formula  space group  functional  result  measured
T2-phase NaNbO3  -  DFT (r2SCAN)  energy of formation -2.73 eV/atom  NaNbO3 (Pbcm): formation enthalpy -1315.9 kJ/mol (298 K)
rhombohedral CaF6Ru  R-3  DFT (r2SCAN)  isochoric specific heat at 298 K 0.654 J/(g K)  -
tetragonal BCoTa4  P4/mcc  DFT (r2SCAN)  elastic constant (C11) 393 GPa; elastic constant (C12) 197 GPa; elastic constant (C13) 155 GPa; elastic constant (C33) 424 GPa; elastic constant (C44) 149 GPa; elastic constant (C66) 131 GPa  -
triclinic C4H12Co2N2O8P2  P-1  hybrid DFT (HSE06)  computed least direct gap 5.24 eV  -